bromellite (BeO), sheared by +6.75% between the [1-100] and [11-20] axes | PBEsol | lowest ω_opt(Γ) (< 0 if imaginary) 314.3 cm⁻¹ | mean electronic dielectric constant ε∞ 3.133 | orientationally averaged refractive index in the long-wavelength limit 1.770 [experiment: unstrained BeO (alpha, P63mc): electronic permittivity = 3 (300 K, approximate); unstrained BeO (bromellite (wurtzite type), P63mc): refractive index = 1.719 (at 589 nm)]